Crystal; Symmetry; System; Theory; Remark; Result
L21 ScCu2Al; -; -; DFT-r2SCAN; -; ħω_max 38 meV
Li2ZrP2; P-3m1, #164; -; DFT-r2SCAN; -; "bare plasma frequency ωpl 0.68 eV; rms electron group velocity at EF 3.12 ×10⁵ m/s; λ × ρ0 370 ×10⁻¹⁶ Ω m²; smallest intraband plasma frequency 0.36 eV; ωp,max 0.79 eV; resistivity scaling figure of merit ρλ for the best axis 288 ×10⁻¹⁶ Ω m²"
Ba2Au3GaSn4; P-4m2, #115; -; DFT-r2SCAN; -; "magnitude of e²qQ/h at the Ga site 24.0 MHz; highest NQR transition frequency for Ga 12.0 MHz"
U3TiSb5; P63/mcm; -; r2SCAN+rVV10; -; "resistivity × MFP, worst axis 50.0 ×10⁻¹⁶ Ω m²; current spin polarization -39 %"
Ba2LaNbO6; C2/m; N on O's site, site 8j at 0.04 0.27 0.32; DFT-HSE06; further charges may be stable; "(3+/2+) defect level above the top of the valence band 1.73 eV; (3+/2+) defect level below the bottom of the conduction band 2.85 eV; (2+/+) defect level above the top of the valence band 1.82 eV; (2+/+) defect level below the bottom of the conduction band 2.77 eV; (+/-) defect level above the top of the valence band 2.07 eV; (+/-) defect level below the bottom of the conduction band 2.51 eV"
Mo4CoP; I422, #97; -; DFT-PBEsol; -; "ab-plane ρ × λ 15.66 10⁻¹⁶ Ω m²; ρ0 × λ (∥ c) 15.30 10⁻¹⁶ Ω m²; Voigt-Reuss-Hill Poisson ratio ν_VRH 0.327; polycrystalline longitudinal sound velocity 6.745 km s⁻¹; vt (polycrystal) 3.422 km s⁻¹; θD^el 478.2 K"
Ag2Mn2InS6; C2/m, #12; -; DFT-r2SCAN; -; g(EF) 0.29 per eV per atom
SrCu4Ag8; I4/mmm, #139; -; DFT-r2SCAN; -; "bare intraband plasma frequency ħω_p 6.04 eV; lowest principal unscreened plasma frequency 5.60 eV; lowest-energy plasmon 7.18 eV; negative of the ratio of the real to the imaginary part of the permittivity at 633 nm 2.4; αs (opaque sample) 21 %; luminous transmittance of a 10 nm thick film 46 %"
Sr2P2S6; P21/c, #14; conduction electrons; r2SCAN with spin–orbit coupling; -; "maximum power factor per unit relaxation time (PF/τ) at 300 K 9.2 ×10¹⁰ W/(m K² s); maximum power factor per unit relaxation time (PF/τ) at 600 K 20 ×10¹⁰ W/(m K² s); maximum power factor per unit relaxation time (PF/τ) at 900 K 23 ×10¹⁰ W/(m K² s)"
Nb3AlB4; Pmmm, #47; -; DFT-r2SCAN; -; "B–B nearest-neighbor distance 1.81 Å; closest Nb–B contact distance 2.36 Å; closest Al–B contact distance 2.44 Å"
HfNbSi; I4/mmm, #139; -; DFT-r2SCAN; -; "⟨q_Bader⟩(Hf) 1.40 e; ⟨q_Bader⟩(Nb) 0.40 e; ⟨q_Bader⟩(Si) -1.80 e"
Sr2TaVO6; I4/m, #87; -; r2SCAN+U; -; "elastic tensor component C11 309 GPa; elastic tensor component C12 96.5 GPa; elastic tensor component C13 107 GPa; elastic tensor component C33 319 GPa; elastic tensor component C44 78.7 GPa; elastic tensor component C66 129 GPa"
YRhPt2; P4/mmm; -; DFT-r2SCAN; -; "Im ε_inter at ħω = 0.5 eV 24; Im ε_inter at ħω = 0.75 eV 32; Im ε_inter at ħω = 1 eV 29; Im ε_inter at ħω = 1.25 eV 33; Im ε_inter at ħω = 1.5 eV 33; Im ε_inter at ħω = 2 eV 14"
InAlTe3; Cc, #9; -; DFT-r2SCAN; -; formation energy -0.51 eV/atom
Cs2HgSiSe4; I-4, #82; using the Cs2HgGeSe4 cell parameters; PET-OMAD-S (machine-learned potential); -; lowest optical phonon frequency at Γ (imaginary shown as negative) 24.41 cm-1
CrFe8; I4/mmm, #139; -; r2SCAN with spin–orbit coupling; -; "MAE/V 0.49 MJ/m³; MCA energy 0.036 meV per magnetic atom; μ₀H_a 0.63 T; magnetic hardness parameter 0.40; upper limit of the energy product 658 kJ/m³; magnetization due to electron spin 1.95 T"